DFT results

At the GGA-PBEsol level, tetragonal KCoMnAs₂ in I-4m2 shows a volume of the conventional unit cell (Z = 2) of 193.8 Å³. At the r²SCAN level, monoclinic Li₂PdH₃ in C2/m shows a volume of the conventional unit cell of 205.2 Å³ and a number of atoms in the cell of 24. According to GGA-PBE, ilmenite-type lithium metatantalate has a volume of the conventional unit cell (hexagonal axes, Z = 6) of 346.6 Å³. At the GFN1-xTB (tight binding) level, tetragonal AgCu₂I₄ in P-42m shows a volume of the conventional unit cell of 232.3 Å³ and a number of atoms in the cell of 7. According to GGA-PBEsol, Au5CuSn6 in P-3m1 has a volume of the conventional unit cell (Z = 1) of 261.4 Å³. At the r²SCAN level, monoclinic Ca₂GaSnN₃ in Cm shows a volume of the conventional unit cell (Z = 4) of 435.7 Å³ and a volume per atom of 15.56 Å³. At the r²SCAN level, monoclinic CuMoO₃ in P2₁/m shows a volume of the conventional unit cell (80 atoms) of 1034 Å³. According to PET-OMAD-S (machine-learned potential), LuScIn2N4 in Cm has a volume of the conventional unit cell of 196.5 Å³, a number of atoms in the cell of 16 and a volume per atom of 12.28 Å³. At the PET-OMat-S+D3(BJ) (machine-learned potential) level, rhombohedral InAl₇As₅Bi₃ in R3m shows a volume of the conventional unit cell (hexagonal axes) of 1284 Å³ and a number of atoms in the cell of 48. According to r²SCAN, tetragonal La₂MnFeSi₂ in P-4m2 has a volume of the conventional unit cell of 128.4 Å³ and a number of atoms in the cell of 6. At the r2SCAN+rVV10 level, Mg7Bi5 in C2/m shows a volume of the conventional unit cell (24 atoms) of 675.8 Å³ and a volume per atom of 28.16 Å³. According to r²SCAN, tetragonal LiSnF₃ in P4mm has a volume of the conventional unit cell of 63.65 Å³ and a number of formula units Z of 1.